Simulation summary

When MnPt2Se6 [P-31m] is calculated with DFT (r2SCAN), the compression modulus is 26 GPa.
We ran DFT (r2SCAN) on CoPd2Al3 [P4/mmm] and found that its crystallographic density Dx is 7.32 g cm⁻³.
When monolayer PbI2 on W(110) is calculated with r²SCAN+rVV10 with HSE06 band edges (remark: the sheet didn't stay whole; this method failed a lab check: a barrier's change between two contacts, against spectra), the Schottky barrier to the valence band is 1.23 eV.
We ran DD-RSH-CAM on a vacant Te site (VTe) in Ag2In2Te3S [C2] (2a site at (0, 0.73, 0)) (remark: further charges may be stable) and found that its ε(2+/0) − Ev is 0.33 eV, its Ec − ε(2+/0) is 1.00 eV, its ε(0/2−) − Ev is 1.29 eV and its Ec − ε(0/2−) is 0.03 eV.